Computed values

formula; symmetry; method; remark; result
orthorhombic RbKGa2O4; Pbca, no. 61; r2SCAN+rVV10; -; total magnetic moment 0.00 μB/formula unit
CaHgSi; F-43m; DFT-r2SCAN; -; magnetic moment 0.00 μB per formula unit
rhombohedral Pb2MgTeO6; R3, no. 146; r2SCANh; -; magnetic moment 0.00 μB/formula unit
orthorhombic CaPdHg2In2; Pmma, no. 51; DFT-r2SCAN; -; net moment per formula unit 0.00 μB
trigonal Nb3Cr3C2N4; P3m1, no. 156; HSE12s; another spin order may be lower; total spin moment 7.4 μB per formula unit
monoclinic SrCoAsO5; C2, no. 5; PBE+U; another spin order may be lower; net magnetic moment 1.34 μB per formula unit
TaVNi; Imma; DFT-r2SCAN; -; total magnetic moment per formula unit 0.8 μB
monoclinic AlTiTaO6; Pc, no. 7; BEEF-vdW; -; M_tot 0.00 μB per formula unit
orthorhombic CaCd2Se3; Imm2, no. 44; r2SCAN+rVV10; -; total spin moment 0.00 μB/formula unit
MgAgAs-type ScAuSn; -; r2SCAN+rVV10; -; magnetic moment 0.00 μB/formula unit
tetragonal Ti5Mn3C; P4/mmm, no. 123; DFT-PBEsol; -; net moment per formula unit 0.00 μB
hexagonal GaNbSi2N4; P-6m2, no. 187; DFT-r2SCAN; -; magnetic moment 0.17 μB/formula unit
rhombohedral Ru5Os3PdPt; R3m, no. 160; DFT-r2SCAN; -; magnetic moment 0.00 μB per formula unit
Co3Cu5; P4/mmm; PBEsol+SOC; -; total magnetic moment 4.73 μB per formula unit
trigonal Nb3Mo18Tc4S47; P3, no. 143; r2SCAN+rVV10; the magnetic order is undecided; total spin moment 3.00 μB/formula unit
monoclinic Cu2InVS4; P2, no. 3; DFT-r2SCAN; -; total magnetic moment 0.00 μB/formula unit
trigonal YZrTe2; P-3m1, no. 164; r2SCAN+rVV10; -; total spin moment 0.00 μB per formula unit
tetragonal MnPt6Zn; P4/mmm, no. 123; DFT-PBEsol; -; total magnetic moment 3.89 μB per formula unit
GdRh2Si; Cmcm; DFT-r2SCAN; -; total magnetic moment 0.00 μB per formula unit
Li3PS4; Pmn21; r2SCAN+rVV10; -; total magnetic moment 0.00 μB per formula unit
tetragonal ScRu2Al2; I4/mmm, no. 139; DFT-PBEsol; -; magnetic moment 0.00 μB per formula unit
orthorhombic MnAu2Sn6; Immm, no. 71; DFT-PBEsol; -; net magnetic moment 2.63 μB/formula unit
trigonal PtCuSn2; P-3m1, no. 164; DFT-r2SCAN; -; net magnetic moment 0.00 μB/formula unit
orthorhombic AlSiCN; Pmn21, no. 31; HSE06+D3; -; net magnetic moment 0.00 μB per formula unit
rhombohedral BeMn3Se4; R3m, no. 160; DFT-HSE06; not the ground state; total spin moment 15.00 μB per formula unit
monoclinic RuOsO2Br4; C2/m, no. 12; optB86b-vdW; -; magnetic moment 0.00 μB per formula unit
monoclinic Pr2Y4O9; Cm, no. 8; DFT-r2SCAN; 4f moments left out; net moment per formula unit 0.00 μB
LaLuSb2; R-3m; r2SCAN+rVV10; -; magnetic moment 0.00 μB/formula unit
orthorhombic Ba2Sb2O7; Cmcm, no. 63; DFT-r2SCAN; -; net magnetic moment 0.00 μB per formula unit
tetragonal Mn3FeNi2; P4/mmm, no. 123; DFT-HSE06; "doubtful: it relaxed to a cell whose proportions differ from the given one's by over 8%; another spin order may be lower"; total magnetic moment 16.91 μB per formula unit
triclinic Ag7Hg4AlSn3TcTe8Se8; P1, no. 1; r2SCAN+rVV10; -; magnetic moment 5.00 μB/formula unit
tetragonal FeCoNiAl; P4mm, no. 99; DFT (LDA); another spin order may be lower; magnetic moment per formula unit 4.54 μB